Calculated properties

Crystal  Space group  Functional  Remark  Result
Y3Au3Bi4  I-43d  r²SCAN  -  total magnetic moment 0.00 μB per formula unit
Sc4Si  C2/c  r²SCAN  -  magnetic moment 0.00 μB/formula unit
Zn2ScGe  P4/mmm  r2SCAN+rVV10  -  net moment 0.00 μB/formula unit
VPS4  C2/m  r2SCAN+rVV10  -  total magnetic moment per formula unit 0.00 μB
Fe13Ge3  Pm-3m  r²SCAN  -  net magnetic moment per formula unit 31.00 μB
PbGaNb6  Pm-3  r²SCAN  the magnetic order is undecided  magnetic moment 1.62 μB/formula unit
VTl3K3Br8  R-3m  r2SCAN+U+rVV10  -  total magnetic moment 3.0 μB/formula unit
Ta3HfC2  Pm  r²SCAN  -  net moment per formula unit 0.00 μB
Ag2Ti  Cmcm  OFR2  not the ground state  magnetic moment 0.65 μB per formula unit
LiLa3HfTiO9  P1  r²SCAN  -  net magnetic moment per formula unit 0.00 μB
Ba3La2Sb4  I4/mmm  r²SCAN  the magnetic order is undecided  total magnetic moment 0.67 μB/formula unit
CdNa4P2  I212121  r2SCAN+rVV10  -  net moment per formula unit 0.00 μB
VKO2  P4/mmm  PBEsol  another spin order may be lower  magnetic moment per formula unit 2.0 μB
CH3B3O3  I212121  PBE  -  total spin moment 0.00 μB per formula unit
ThSc2CaO6  R3  HSE06  -  net moment 0.00 μB per formula unit
gadolinium hexaboride  Pm-3m  HSE06+SOC  other calculations of this phase find no net moment  magnetic moment 7.24 μB/formula unit
PaCs2F7  C2/c  r²SCAN  -  net moment per formula unit 0.00 μB
TiAg2Te3  C2/m  r2SCAN+rVV10  -  magnetic moment 0.00 μB per formula unit
CdPd2Sr2  Immm  r²SCAN  -  magnetic moment 0.00 μB per formula unit
Li8Cu3Sb4  P-43m  PBE  -  net magnetic moment 0.00 μB/formula unit
CrNi3  I4/mmm  r²SCAN  -  total magnetic moment 0.30 μB per formula unit
PuRb2Cl6  P-3m1  PBEsol+U  another spin order may be lower  total spin moment 4.00 μB per formula unit
Ca7N  P-3m1  r2SCAN+rVV10  -  net moment per formula unit 0.00 μB
In2MnV  P4/mbm  r²SCAN  -  net magnetic moment 0.00 μB per formula unit
RhNiO3  R3c  r²SCAN  -  magnetic moment 1.0 μB per formula unit
BeW2O7  Pnn2  r²SCAN  -  total spin moment per formula unit 0.00 μB
CrHfSi2  Pbam  r²SCAN  -  magnetic moment per formula unit 0.19 μB
NdVO3  Pm-3m  TPSS  another spin order may be lower  total magnetic moment per formula unit 4.63 μB
BeGa2Te4  I-4  r2SCAN+rVV10  -  total spin moment 0.00 μB/formula unit
PdCo3  P-6m2  PBEsol  -  total spin moment 5.44 μB per formula unit
Hf3GeO8  I-42m  r2SCAN+rVV10  -  net moment per formula unit 0.00 μB
NiCo2Mo  I-4m2  LDA  another spin order may be lower  net magnetic moment 1.05 μB/formula unit